Calculated properties

With r2SCAN+rVV10, we obtain for C<sub>12</sub>H<sub>16</sub>Fe<sub>2</sub>N<sub>4</sub>O<sub>2</sub>S<sub>2</sub> (Cc) an average volume per atom of 10.8 Å³ per atom.

Calculations on W<sub>14</sub>VTi (Cmmm) with r²SCAN yield an average volume per atom of 15.7 Å³ per atom.

Calculations on Sn<sub>3</sub>Ga<sub>2</sub>Cd<sub>2</sub> (P-1) with r²SCAN yield an average volume per atom of 24.3 Å³ per atom.

With r²SCAN, we obtain for NiCoCeAs<sub>2</sub> (P4/nmm) an average volume per atom of 16.0 Å³ per atom.